Calculated properties

Formula; Symmetry; Case; Method; Remark; Result
ZnCd₂HgSe₄; Pmn2₁; -; Boltzmann equation in r2SCAN+rVV10; -; "relative coherence contribution to the lattice thermal conductivity at 300 K (BTE, r2SCAN) 9.18 %; κL,max/κL,min at 300 K (r2SCAN, BTE) 1.15; lattice thermal conductivity along the least conductive direction at 300 K (BTE, r2SCAN) 1.18 W/mK; mean relative phonon linewidth at 300 K (dispersion-corrected r2SCAN) 3.9 %; isotropic average of the lattice thermal conductivity tensor at 300 K (Boltzmann transport, r2SCAN meta-GGA) 1.28 W/mK"
half-Heusler NiTiSb; -; (110) surface, 10.4 Å film; MACE-MPA-0 (machine-learned potential); -; surface energy σ 1.30 J m-2
Ba₂SbO₄; I4/mmm; -; r²SCAN; -; "interband contribution to ε2 at 3 eV 0.12; interband contribution to ε2 at 5 eV 2.0"
Sr3GaP3; Cmce; (100) surface, ending in 2 Sr over 2 P; r2SCAN+rVV10; -; outward relaxation of surface Sr atoms relative to the slab center -0.07 Å
Ga₂Ni₃V; P4/mmm; -; r²SCAN; -; "modulus of elasticity in shear 57.8 GPa; elastic modulus (E) 157 GPa; Poisson's ratio (μ) 0.36; density 8.45 g/cm^3; hydrostatic bulk modulus 181 GPa; Ranganathan–Ostoja-Starzewski anisotropy index 5.2"
VNiK₂S₄; Fddd; -; r²SCAN; -; "distance between the nearest vanadium and sulfur atoms 2.17 Å; distance between the nearest nickel and sulfur atoms 2.24 Å; distance between the nearest potassium and sulfur atoms 3.31 Å"
LaNiF5; C2/c; -; HSE06; -; magnitude of the largest Ni magnetic moment within atomic spheres 1.75 μ_B
VIn₂NaF₆; R-3m; -; r2SCAN+U; -; "In NQCC (absolute value) 5.00 MHz; maximum indium nuclear quadrupole resonance (NQR) frequency 0.832 MHz; electric field gradient (EFG) Vzz at vanadium nuclei 8.76 ×10²¹ V/m²; asymmetry parameter of the electric field gradient at V 0.01; V NQCC (absolute value) 11.0 MHz; maximum vanadium nuclear quadrupole resonance (NQR) frequency 2.36 MHz"
glassy silicon boron aluminum calcium oxide (B/(Si+B+Al+Ca) = 0.19, Al/(Si+B+Al+Ca) = 0.08, Ca/(Si+B+Al+Ca) = 0.06); -; -; r2SCAN+rVV10; a learned potential made the glass; "specific heat capacity in the harmonic approximation at 500 K 0.999 J/g·K; specific heat capacity in the harmonic approximation at 600 K 1.07 J/g·K"
aluminate sodalite Al₆Sr₄O₁₂S; -; -; DD-RSH-CAM; -; calculated smallest valence-to-conduction band gap at the same k-point 6.130 eV
Hf4SnS8; R-3m; 119Sn Mössbauer spectrum; r²SCAN; -; "Sn IS vs. CaSnO₃ or SnO₂ 3.99 mm/s; tin quadrupole splitting Δ 0.25 mm/s; electric field gradient (EFG) Vzz at tin nuclei -3.06 ×10²¹ V/m²; asymmetry parameter of the electric field gradient at Sn 0.00"
Na2AgMnCl6; P1; -; HSE06; -; calculated band gap Eg 0.00 eV
BaMg3TiN4; Cm; Ti on Mg's site, site 2a at 0.65 0 0.83; r2SCAN with HSE06 band edges; -; "trap level Et − Ev (2+/1+) 2.44 eV; trap depth Ec − Et (2+/1+) 0.89 eV"
YSc2InN4; P2/m; neutral In-on-Y antisite, 32-atom cell, from the pure elements; rev-vdW-DF2; doubtful: it includes the strain energy of another functional's geometry; E_f 4.19 eV
MgCu₅Ba₆Li₅Ge₄Si₂S₂₄; P1; -; r²SCAN; -; E_form -1.28 eV per atom
W3Ta3Al2; Pmm2; -; EAM (force field); -; Debye temperature (elastic) 316.9 K
half-Heusler YNiSb(110) on an orthorhombic CaSO₄(100) substrate; -; -; r2SCAN+rVV10 with HSE06 band edges; -; "valence-band offset (YNiSb minus CaSO₄) 5.10 eV; conduction-band offset (YNiSb minus CaSO₄) -2.72 eV"
Ga₃Ni₂₀B₆; Fm-3m; dilute Cu impurity; r²SCAN; it replaces Ga; "E_sol at the solubility limit -0.26 eV; solute relaxation volume -1.7 Å³ per solute atom"
AcCsSe₂; P6₃/mmc; +1.6% biaxial strain in the (11-20) plane, other dimensions held; r²SCAN; -; "total energy per atom referenced to zero strain 4.307 meV per atom; direction-averaged in-plane stress σip (positive for tension) 1.067 GPa"
Ti₃O₃N₂; Cmcm; -; r²SCAN; -; r2SCAN-calculated ε_inf 7.72
NiIrSi₄; R-3m; -; PET-OMAD-S (machine-learned potential); -; softest optical mode frequency at q = 0 (negative if unstable) 92.80 cm⁻¹
wurtzite GaP; P6₃mc; -; AFQMC on cohesion (against r2SCAN); -; change in cohesive energy on going from DFT to auxiliary-field QMC 0.12 eV per atom
Ba2MgTeO6; Fm-3m; (110) surface, ending in 2 O over Ba2MgTeO2; r²SCAN; -; outward relaxation of surface O atoms relative to the slab center -0.13 Å
IrMn₄Ta; F-43m; -; r²SCAN; -; "Fermi-level DOS projected onto Ta 5d orbitals (per eV per Ta atom) 0.39; Fermi-level DOS projected onto Mn 3d orbitals (per eV per Mn atom) 0.63; Fermi-level DOS projected onto Ir 5d orbitals (per eV per Ir atom) 0.40"